First-principles data

Calculations on electrons in Li3BP2O8 (P-1) with HSE06 + SOC yield a S (600 K, doping 1e+18 cm⁻³) of -521 μV/K, a S (600 K, doping 1e+19 cm⁻³) of -324 μV/K and a S (600 K, doping 1e+20 cm⁻³) of -144 μV/K.
With r2SCAN + SOC, we obtain for electrons in Sb8Se9S3 (P-1) (remark: The undoped crystal's own electrons and holes change the coefficient by 10 μV/K or more up to 10¹⁸ per cm³ at 900 K, and the second set's often at heavier doping and lower temperature too. Those values hang on the gap, and on giving electrons and holes the same relaxation time. r2SCAN usually makes a gap too narrow. In the DFT code and without spin-orbit coupling, HSE06 gives these bands a gap of 1.48 eV) a S (600 K, doping 1e+18 cm⁻³) of -580 μV/K, a S (600 K, doping 1e+19 cm⁻³) of -382 μV/K, a S (600 K, doping 1e+20 cm⁻³) of -190 μV/K and a S (600 K, doping 1e+21 cm⁻³) of -45 μV/K.
With HSE06 + SOC, we obtain for conduction electrons in olivine-type Mg2SnS4 a S (600 K, doping 1e+18 cm⁻³) of -624 μV/K, a S (600 K, doping 1e+19 cm⁻³) of -428 μV/K, a S (600 K, doping 1e+20 cm⁻³) of -242 μV/K and a S (600 K, doping 1e+21 cm⁻³) of -74 μV/K.
Calculations on conduction electrons in Rb2Ba3Cu2Sb2S10 (C2/m, monoclinic) with r2SCAN + SOC yield a S (600 K, doping 1e+18 cm⁻³) of -684 μV/K, a S (600 K, doping 1e+19 cm⁻³) of -486 μV/K, a S (600 K, doping 1e+20 cm⁻³) of -289 μV/K and a S (600 K, doping 1e+21 cm⁻³) of -99 μV/K.
With r2SCAN + SOC, we obtain for free holes in sulvanite-type copper vanadium selenide (remark: The undoped crystal's own electrons and holes change the coefficient by 10 μV/K or more up to 10¹⁸ per cm³ at 900 K, and the second set's often at heavier doping and lower temperature too. Those values hang on the gap, and on giving electrons and holes the same relaxation time. r2SCAN usually makes a gap too narrow. HSE06 gives these bands a gap of 1.69 eV) a S (600 K, doping 1e+18 cm⁻³) of 665 μV/K, a S (600 K, doping 1e+19 cm⁻³) of 468 μV/K, a S (600 K, doping 1e+20 cm⁻³) of 276 μV/K and a S (600 K, doping 1e+21 cm⁻³) of 111 μV/K.
Calculations on conduction electrons in Ba3W2O9 (R-3m, rhombohedral) with HSE06 + SOC yield a S (600 K, doping 1e+18 cm⁻³) of -614 μV/K, a S (600 K, doping 1e+19 cm⁻³) of -417 μV/K, a S (600 K, doping 1e+20 cm⁻³) of -228 μV/K and a S (600 K, doping 1e+21 cm⁻³) of -89 μV/K.
With HSE06 + SOC, we obtain for conduction electrons in beta-gallium oxyhydroxide a S (600 K, doping 1e+18 cm⁻³) of -436 μV/K, a S (600 K, doping 1e+19 cm⁻³) of -243 μV/K and a S (600 K, doping 1e+20 cm⁻³) of -86 μV/K.
With r2SCAN + SOC, we obtain for free holes in C8H4N4O2Pb (C222_1, orthorhombic) a S (600 K, doping 1e+18 cm⁻³) of 754 μV/K, a S (600 K, doping 1e+19 cm⁻³) of 555 μV/K, a S (600 K, doping 1e+20 cm⁻³) of 356 μV/K and a S (600 K, doping 1e+21 cm⁻³) of 152 μV/K.
Calculations on free holes in PZT 75/25 (P1, triclinic) with r2SCAN + SOC yield a S (600 K, doping 1e+18 cm⁻³) of 664 μV/K, a S (600 K, doping 1e+19 cm⁻³) of 466 μV/K, a S (600 K, doping 1e+20 cm⁻³) of 272 μV/K and a S (600 K, doping 1e+21 cm⁻³) of 90 μV/K.
With HSE06 + SOC, we obtain for conduction electrons in MgGaAlTeSe3 (P1, triclinic) a S (600 K, doping 1e+18 cm⁻³) of -451 μV/K, a S (600 K, doping 1e+19 cm⁻³) of -267 μV/K, a S (600 K, doping 1e+20 cm⁻³) of -139 μV/K and a S (600 K, doping 1e+21 cm⁻³) of -60 μV/K.
Calculations on conduction electrons in cadmium oxide (R3m, rhombohedral) with r2SCAN + SOC (remark: The undoped crystal's own electrons and holes change the coefficient by 10 μV/K or more up to 10¹⁸ per cm³ at 300 K, up to 10¹⁸ at 600 K and up to 10¹⁹ at 900 K, and the second set's often at heavier doping and lower temperature too. Those values hang on the gap, and on giving electrons and holes the same relaxation time. r2SCAN usually makes a gap too narrow. HSE06 gives these bands a gap of 1.05 eV) yield a S (600 K, doping 1e+18 cm⁻³) of -113 μV/K and a S (600 K, doping 1e+19 cm⁻³) of -104 μV/K.
With r2SCAN + SOC, we obtain for free holes in Mg2ZnO3 (Cmc2_1, orthorhombic) a S (600 K, doping 1e+18 cm⁻³) of 842 μV/K, a S (600 K, doping 1e+19 cm⁻³) of 643 μV/K, a S (600 K, doping 1e+20 cm⁻³) of 447 μV/K and a S (600 K, doping 1e+21 cm⁻³) of 261 μV/K.
With HSE06 + SOC, we obtain for free holes in Ti3GeO8 (C222, orthorhombic) a S (600 K, doping 1e+18 cm⁻³) of 815 μV/K, a S (600 K, doping 1e+19 cm⁻³) of 616 μV/K, a S (600 K, doping 1e+20 cm⁻³) of 419 μV/K and a S (600 K, doping 1e+21 cm⁻³) of 230 μV/K.
Calculations on free holes in BaZn2(BO3)2 (P2_12_12_1, orthorhombic) with r2SCAN + SOC (remark: The holes are so heavy that they may hop rather than move in bands, which the calculation assumes) yield a S (600 K, doping 1e+18 cm⁻³) of 849 μV/K, a S (600 K, doping 1e+19 cm⁻³) of 651 μV/K, a S (600 K, doping 1e+20 cm⁻³) of 452 μV/K and a S (600 K, doping 1e+21 cm⁻³) of 251 μV/K.
Calculations on free holes in Hg2ZnS3 (Cmc2_1, orthorhombic) with r2SCAN + SOC (remark: The undoped crystal's own electrons and holes change the coefficient by 10 μV/K or more up to 10¹⁸ per cm³ at 600 K and up to 10¹⁹ at 900 K, and the second set's often at heavier doping and lower temperature too. Those values, of which some even have their sign reversed, hang on the gap, and on giving electrons and holes the same relaxation time. r2SCAN usually makes a gap too narrow. HSE06 gives these bands a gap of 1.25 eV) yield a S (600 K, doping 1e+18 cm⁻³) of 622 μV/K, a S (600 K, doping 1e+19 cm⁻³) of 443 μV/K, a S (600 K, doping 1e+20 cm⁻³) of 254 μV/K and a S (600 K, doping 1e+21 cm⁻³) of 104 μV/K.
With HSE06 + SOC, we obtain for conduction electrons in CH4LiO3P (P2_1/c, monoclinic) a S (600 K, doping 1e+18 cm⁻³) of -523 μV/K, a S (600 K, doping 1e+19 cm⁻³) of -327 μV/K, a S (600 K, doping 1e+20 cm⁻³) of -147 μV/K and a S (600 K, doping 1e+21 cm⁻³) of -27 μV/K.
With r2SCAN + SOC, we obtain for holes in Zn3N2 (Ia-3) (remark: The undoped crystal's own electrons and holes change the coefficient by 10 μV/K or more up to 10¹⁹ per cm³ at 300 K, up to 10²⁰ at 600 K and up to 10²⁰ at 900 K, and the second set's often at heavier doping and lower temperature too. Those values, of which some even have their sign reversed, hang on the gap, and on giving electrons and holes the same relaxation time. r2SCAN usually makes a gap too narrow. HSE06 gives these bands a gap of 0.93 eV) a S (600 K, doping 1e+18 cm⁻³) of -81 μV/K, a S (600 K, doping 1e+19 cm⁻³) of 66 μV/K, a S (600 K, doping 1e+20 cm⁻³) of 309 μV/K and a S (600 K, doping 1e+21 cm⁻³) of 145 μV/K.
With HSE06 + SOC, we obtain for free holes in Sr2C3 (Fdd2, orthorhombic) a S (600 K, doping 1e+18 cm⁻³) of 664 μV/K, a S (600 K, doping 1e+19 cm⁻³) of 466 μV/K, a S (600 K, doping 1e+20 cm⁻³) of 273 μV/K and a S (600 K, doping 1e+21 cm⁻³) of 107 μV/K.
Calculations on conduction electrons in ScGaO3 (P6_3cm, hexagonal) with HSE06 + SOC yield a S (600 K, doping 1e+18 cm⁻³) of -472 μV/K, a S (600 K, doping 1e+19 cm⁻³) of -277 μV/K and a S (600 K, doping 1e+20 cm⁻³) of -112 μV/K.
With r2SCAN + SOC, we obtain for conduction electrons in Cu2HgSnTeS3 (Cm, monoclinic) (remark: The undoped crystal's own electrons and holes change the coefficient by 10 μV/K or more up to 10¹⁸ per cm³ at 300 K, up to 10¹⁹ at 600 K and up to 10²⁰ at 900 K, and the second set's often at heavier doping and lower temperature too. Those values hang on the gap, and on giving electrons and holes the same relaxation time. r2SCAN usually makes a gap too narrow. HSE06 gives these bands a gap of 0.51 eV) a S (600 K, doping 1e+18 cm⁻³) of -70 μV/K, a S (600 K, doping 1e+19 cm⁻³) of -102 μV/K and a S (600 K, doping 1e+20 cm⁻³) of -87 μV/K.
Calculations on free holes in AlVMoO7 (Pnma, orthorhombic) with HSE06 + SOC yield a S (600 K, doping 1e+18 cm⁻³) of 761 μV/K, a S (600 K, doping 1e+19 cm⁻³) of 562 μV/K, a S (600 K, doping 1e+20 cm⁻³) of 365 μV/K and a S (600 K, doping 1e+21 cm⁻³) of 173 μV/K.
Calculations on free holes in gallium fluoride (Cmcm, orthorhombic) with HSE06 + SOC (remark: The holes are so heavy that they may hop rather than move in bands, which the calculation assumes) yield a S (600 K, doping 1e+18 cm⁻³) of 845 μV/K, a S (600 K, doping 1e+19 cm⁻³) of 647 μV/K, a S (600 K, doping 1e+20 cm⁻³) of 449 μV/K and a S (600 K, doping 1e+21 cm⁻³) of 254 μV/K.
With r2SCAN + SOC, we obtain for electrons in TiS2 (R-3m) (remark: The undoped crystal's own electrons and holes change the coefficient by 10 μV/K or more up to 10¹⁹ per cm³ at 300 K, up to 10²⁰ at 600 K and up to 10²⁰ at 900 K, and the second set's often at heavier doping and lower temperature too. Those values, of which some even have their sign reversed, hang on the gap, and on giving electrons and holes the same relaxation time. r2SCAN usually makes a gap too narrow. HSE06 gives these bands a gap of 0.61 eV) a S (600 K, doping 1e+18 cm⁻³) of 80 μV/K, a S (600 K, doping 1e+19 cm⁻³) of 36 μV/K, a S (600 K, doping 1e+20 cm⁻³) of -218 μV/K and a S (600 K, doping 1e+21 cm⁻³) of -134 μV/K.
With HSE06 + SOC, we obtain for free holes in K2P3 (Fmmm, orthorhombic) a S (600 K, doping 1e+18 cm⁻³) of 566 μV/K, a S (600 K, doping 1e+19 cm⁻³) of 369 μV/K, a S (600 K, doping 1e+20 cm⁻³) of 185 μV/K and a S (600 K, doping 1e+21 cm⁻³) of 52 μV/K.